Simulation summary

Calculations on monoclinic Zn2HfF8 (space group C2/m, No. 12) with r²SCAN yield a size of the Hf NMR quadrupolar coupling C_Q of 1628 MHz and a highest nuclear quadrupole resonance frequency of hafnium of 349 MHz.

With r²SCAN, we obtain for monoclinic LiBiB2O5 (space group C2/c, No. 15) a size of the Bi NMR quadrupolar coupling C_Q of 371 MHz, a highest nuclear quadrupole resonance frequency of bismuth of 60.2 MHz, a V_zz at the B nucleus of 3.11 ×10²¹ V/m², an EFG asymmetry (B) of 0.25, a size of the B NMR quadrupolar coupling C_Q of 3.05 MHz and a highest nuclear quadrupole resonance frequency of boron of 1.54 MHz.

Calculations on monoclinic La4GeBiTe2 (space group P2/m, No. 10) with r²SCAN+rVV10 yield a size of the Bi NMR quadrupolar coupling C_Q of 51.6 MHz and a highest nuclear quadrupole resonance frequency of bismuth of 8.31 MHz.

Calculations on triclinic BaAg2GeSeS3 (space group P1, No. 1) with r²SCAN+rVV10 yield a size of the Ge NMR quadrupolar coupling C_Q of 7.31 MHz, a highest nuclear quadrupole resonance frequency of germanium of 1.16 MHz, a V_zz at the Se nucleus of 28.1 ×10²¹ V/m² and an EFG asymmetry (Se) of 0.70.

Calculations on rhombohedral Sc8Ge3Te4S (space group R-3m, No. 166) with r²SCAN yield a size of the S NMR quadrupolar coupling C_Q of 0.457 MHz and a highest nuclear quadrupole resonance frequency of sulfur of 0.229 MHz.

With r²SCAN+rVV10, we obtain for monoclinic ordered BaSb0.5As0.5 (space group Cm, No. 8) a size of the As NMR quadrupolar coupling C_Q of 211 MHz and a highest nuclear quadrupole resonance frequency of arsenic of 105 MHz.

With r²SCAN, we obtain for tetragonal LaZr2Ga2 (space group I4/mmm, No. 139) a size of the Zr NMR quadrupolar coupling C_Q of 19.9 MHz, a highest nuclear quadrupole resonance frequency of zirconium of 5.97 MHz and a V_zz at the Ga nucleus of 0.03 ×10²¹ V/m².

Calculations on orthorhombic LaSc2NiRh2Sn3 (space group Amm2, No. 38) with r²SCAN yield a size of the Sc NMR quadrupolar coupling C_Q of 11.4 MHz, a highest nuclear quadrupole resonance frequency of scandium of 2.45 MHz, a V_zz at the Ni nucleus of 4.55 ×10²¹ V/m², an EFG asymmetry (Ni) of 0.14, a size of the Ni NMR quadrupolar coupling C_Q of 17.8 MHz and a highest nuclear quadrupole resonance frequency of nickel of 8.94 MHz.

Calculations on tetragonal VPt6Ga (space group P4/mmm, No. 123) with r²SCAN yield a size of the Ga NMR quadrupolar coupling C_Q of 1.78 MHz and a highest nuclear quadrupole resonance frequency of gallium of 0.892 MHz.

Calculations on orthorhombic Na2MgF4 (space group Pbam, No. 55) with r²SCAN yield a size of the Mg NMR quadrupolar coupling C_Q of 6.43 MHz and a highest nuclear quadrupole resonance frequency of magnesium of 1.71 MHz.

With r²SCAN, we obtain for hexagonal SrAl2Si2 (space group P63/mmc, No. 194) a size of the Al NMR quadrupolar coupling C_Q of 0.652 MHz, a highest nuclear quadrupole resonance frequency of aluminum of 0.196 MHz, a V_zz at the Si nucleus of -0.04 ×10²¹ V/m² and an EFG asymmetry (Si) of 0.00.

With r²SCAN, we obtain for NaBiO2 (space group C2/c) a size of the Bi NMR quadrupolar coupling C_Q of 599 MHz, a highest nuclear quadrupole resonance frequency of bismuth of 94.8 MHz, a V_zz at the O nucleus of 6.25 ×10²¹ V/m², an EFG asymmetry (O) of 0.53, a size of the O NMR quadrupolar coupling C_Q of 3.87 MHz and a highest nuclear quadrupole resonance frequency of oxygen of 1.10 MHz.